Simulation summary

Q: What does PBEsol+DMFT give for Nb2NiBi (P21/m)?
A: The electronic specific heat coefficient is 10.100 mJ/(mol K²).

Task: estimate the PBEsol+DMFT result for orthorhombic Zr2Fe2Al (Immm, No. 71) (-3% uniaxial strain along [100]).
Answer: electronic specific heat coefficient 13.225 mJ/(mol K²)